Calculated properties

## monoclinic bismuth sulfide (BiS$_2$) [C2/m, monoclinic]
r²SCAN+rVV10 results
heat capacity at constant volume (50 K): 26.7 J/(mol K)
heat capacity at constant volume (100 K): 47.7 J/(mol K)
heat capacity at constant volume (200 K): 64.5 J/(mol K)
heat capacity at constant volume (298 K): 69.6 J/(mol K)
heat capacity at constant volume (600 K): 73.5 J/(mol K)
heat capacity at constant volume (1000 K): 74.4 J/(mol K)

## K2LiInBi2 [Ibam]
r²SCAN+rVV10 results
heat capacity at constant volume (50 K): 76.8 J/(mol K)
heat capacity at constant volume (100 K): 117.0 J/(mol K)
heat capacity at constant volume (200 K): 139.2 J/(mol K)
heat capacity at constant volume (298 K): 144.6 J/(mol K)
heat capacity at constant volume (600 K): 148.2 J/(mol K)
heat capacity at constant volume (1000 K): 149.4 J/(mol K)

## hexagonal cesium potassium aluminum antimonide (Cs$_6$K$_3$AlSb$_4$) [P6$_3$/mmc, hexagonal]
r²SCAN+rVV10 results
heat capacity at constant volume (50 K): 234 J/(mol K)
heat capacity at constant volume (100 K): 304 J/(mol K)
heat capacity at constant volume (200 K): 335 J/(mol K)
heat capacity at constant volume (298 K): 343 J/(mol K)
heat capacity at constant volume (600 K): 347 J/(mol K)
heat capacity at constant volume (1000 K): 349 J/(mol K)

## cubic calcium zirconium oxide (Ca$_6$ZrO$_8$) [Fm$\bar{3}$m, cubic]
r²SCAN results
heat capacity at constant volume (50 K): 27 J/(mol K)
heat capacity at constant volume (100 K): 116 J/(mol K)
heat capacity at constant volume (200 K): 250 J/(mol K)
heat capacity at constant volume (298 K): 308 J/(mol K)
heat capacity at constant volume (600 K): 356 J/(mol K)
heat capacity at constant volume (1000 K): 368 J/(mol K)

## BCl3 [P63/m]
r²SCAN+rVV10 results
heat capacity at constant volume (50 K): 38.8 J/(mol K)
heat capacity at constant volume (100 K): 53.2 J/(mol K)
heat capacity at constant volume (200 K): 69.6 J/(mol K)
heat capacity at constant volume (298 K): 79.2 J/(mol K)
heat capacity at constant volume (600 K): 92.0 J/(mol K)
heat capacity at constant volume (1000 K): 96.8 J/(mol K)

## K3GdSi2O7 [P63/mcm]
r²SCAN results
heat capacity at constant volume (50 K): 62 J/(mol K)
heat capacity at constant volume (100 K): 134 J/(mol K)
heat capacity at constant volume (200 K): 205 J/(mol K)
heat capacity at constant volume (298 K): 243 J/(mol K)
heat capacity at constant volume (600 K): 294 J/(mol K)
heat capacity at constant volume (1000 K): 312 J/(mol K)

## orthorhombic mercury zinc oxide (HgZn$_2$O$_3$) [Fdd2, orthorhombic]
r²SCAN results
heat capacity at constant volume (50 K): 36.6 J/(mol K)
heat capacity at constant volume (100 K): 64.8 J/(mol K)
heat capacity at constant volume (200 K): 105.0 J/(mol K)
heat capacity at constant volume (298 K): 124.8 J/(mol K)
heat capacity at constant volume (600 K): 142.8 J/(mol K)
heat capacity at constant volume (1000 K): 147.0 J/(mol K)

## rhombohedral cesium calcium magnesium fluoride (Cs$_4$CaMg$_3$F$_{12}$) [R$\bar{3}$m, rhombohedral]
r²SCAN results
heat capacity at constant volume (50 K): 122 J/(mol K)
heat capacity at constant volume (100 K): 250 J/(mol K)
heat capacity at constant volume (200 K): 388 J/(mol K)
heat capacity at constant volume (298 K): 440 J/(mol K)
heat capacity at constant volume (600 K): 482 J/(mol K)
heat capacity at constant volume (1000 K): 492 J/(mol K)